DFT results

crystal  symmetry  system  theory  result
Co1 Cu5  P4/mmm  -  PBEsol+DMFT  electronic heat capacity coefficient γ 35.802 mJ/(mol K²)
Sc8C3OSe3  R-3m  -  r2SCAN meta-GGA  energy above hull 50 meV/atom; cohesive energy 5.88 eV/atom; states at Fermi level 0.38 per eV per atom; unenhanced Sommerfeld coefficient 13.7 mJ/(mol K²); density 4.33 g/cm³
Hf5Ni2Pt  Ibam  -  r2SCAN meta-GGA  energy above hull 45 meV/atom; cohesive energy 6.37 eV/atom; states at Fermi level 0.96 per eV per atom; unenhanced Sommerfeld coefficient 18.08 mJ/(mol K²); density 13.76 g/cm³; formation energy with spin-orbit coupling -0.532 eV/atom
In1 N1 Ti2 Zr1  P4/mmm  -  r2SCAN meta-GGA  energy above hull 59 meV/atom; cohesive energy 5.44 eV/atom; states at Fermi level 0.45 per eV per atom; unenhanced Sommerfeld coefficient 5.25 mJ/(mol K²); density 6.56 g/cm³
Al1 B2 Lu1 O6  R3̄  -  r²SCAN, harmonic, at constant volume  harmonic heat capacity at 298 K by r2SCAN 150 J/(mol K)
BaCa2P2  P-3m1  -  r2SCAN meta-GGA  entropy at 298.15 K 169.15 J/(mol K)
Ga7 Zn1  Fm3̄m  -  r2SCAN meta-GGA  energy above hull 135 meV/atom; cohesive energy 2.53 eV/atom; states at Fermi level 0.33 per eV per atom; unenhanced Sommerfeld coefficient 6.32 mJ/(mol K²); density 6.61 g/cm³
Ba2 Cu1 Ni3 P8  P4̄m2  -3.6% uniaxial strain parallel to [110]  PBEsol+DMFT  electronic heat capacity coefficient γ 14.80 mJ/(mol K²)
Ga1 Ge1 Mo6  Pm3̄  -  GGA-PBEsol  mean linear thermal expansion coefficient at 300 K 6.244 10⁻⁶/K; mean Grüneisen parameter at 300 K 1.818; heat capacity at constant pressure at 300 K 188.80 J/(mol K); entropy at 298.15 K 225.92 J/(mol K)
In3 S6 Zr1  P2₁/m  -  r2SCAN meta-GGA  energy above hull 105 meV/atom; cohesive energy 4.02 eV/atom; states at Fermi level 0.09 per eV per atom; unenhanced Sommerfeld coefficient 2.2 mJ/(mol K²); density 4.42 g/cm³
Au9 Bi2 Ca1  P6₃/mmc  -  r2SCAN meta-GGA  energy above hull 34 meV/atom; cohesive energy 3.32 eV/atom; states at Fermi level 0.31 per eV per atom; unenhanced Sommerfeld coefficient 8.9 mJ/(mol K²); density 14.61 g/cm³; formation energy with spin-orbit coupling -0.183 eV/atom
ordered HfCoIrIn₀.₅Ga₀.₅  P4̄m2  -  r2SCAN meta-GGA  energy above hull 0.0 meV/atom; cohesive energy 5.84 eV/atom; states at Fermi level 0.28 per eV per atom; unenhanced Sommerfeld coefficient 2.68 mJ/(mol K²); density 13.92 g/cm³; formation energy with spin-orbit coupling -0.627 eV/atom
CoNiAgIr  Pmm2  -  PBEsol+DMFT  electronic heat capacity coefficient γ 61.76 mJ/(mol K²)
ordered Mg₀.₂₅Cd₀.₇₅Se  P4̄3m  -  GGA-PBEsol  lowest optical phonon at the zone centre (negative if imaginary) 38.41 cm⁻¹; mean linear thermal expansion coefficient at 300 K 3.902 10⁻⁶/K; mean Grüneisen parameter at 300 K 0.418; heat capacity at constant pressure at 300 K 47.68 J/(mol K); entropy at 298.15 K 81.22 J/(mol K)
F6 Mg1 Ni1 Zn1  P3̄1c  -  r²SCAN+U  vibrational entropy (50 K) 9.0 J/(mol K); vibrational entropy (100 K) 41.4 J/(mol K); vibrational entropy (200 K) 122.4 J/(mol K); vibrational entropy (298 K) 190.8 J/(mol K); vibrational entropy (600 K) 333.0 J/(mol K); vibrational entropy (1000 K) 444.6 J/(mol K)
Mo2 Pt1 Rh1  Pmmm  -  PBEsol+DMFT  electronic heat capacity coefficient γ 7.812 mJ/(mol K²)
Hf1 O3 Sn1  R3̄  -  r²SCAN+rVV10  isochoric heat capacity (50 K) 22.0 J/(mol K); isochoric heat capacity (100 K) 47.5 J/(mol K); isochoric heat capacity (200 K) 82.5 J/(mol K); isochoric heat capacity (298 K) 100.0 J/(mol K); isochoric heat capacity (600 K) 117.5 J/(mol K); isochoric heat capacity (1000 K) 122.0 J/(mol K)
Tb1 Zn2  Imma  -  r2SCAN meta-GGA  energy above hull 0.0 meV/atom; states at Fermi level 0.57 per eV per atom; unenhanced Sommerfeld coefficient 4.05 mJ/(mol K²); density 8.12 g/cm³
La1 Sb2 Zr1  R3̄m  -  r²SCAN+rVV10  energy above hull 57 meV/atom; cohesive energy 5.07 eV/atom; states at Fermi level 0.57 per eV per atom; unenhanced Sommerfeld coefficient 5.36 mJ/(mol K²); density 6.76 g/cm³; formation energy with spin-orbit coupling -1.124 eV/atom
CuAl2-type FeSn₂  -  -  r2SCAN meta-GGA  vibrational entropy (50 K) 12.9 J/(mol K); vibrational entropy (100 K) 42.0 J/(mol K); vibrational entropy (200 K) 85.8 J/(mol K); vibrational entropy (298 K) 114.3 J/(mol K); vibrational entropy (600 K) 165.3 J/(mol K); vibrational entropy (1000 K) 203.4 J/(mol K)
Nb7Fe6  R-3m  (10-11) surface, 4.2 Å film  PBEsol+DMFT  electronic heat capacity coefficient γ 179.9 mJ/(mol K²)
Ni2 Sr1 Zn3  Cmcm  -  PBEsol+DMFT  electronic heat capacity coefficient γ 7.422 mJ/(mol K²)
As2 Cr1 Zr6  P6̄2m  external pressure of 10 GPa  PBEsol+DMFT  electronic heat capacity coefficient γ 17.280 mJ/(mol K²)
ScCoC2  Amm2  -  PBEsol+DMFT  electronic heat capacity coefficient γ 4.812 mJ/(mol K²)